First-principles data

r²SCAN predicts that substitutional Au on the Pt site (Au(Pt)) in tetragonal Ba1 N1 Pt1 (P42/mmc, no. 131) (site fraction 1/8) has an a-axis length of 3.878 Å, a c lattice constant of 8.434 Å, a mean dopant-site bond length (CN = 2) of 1.970 Å and a change in cell volume per atom of 0.599 %.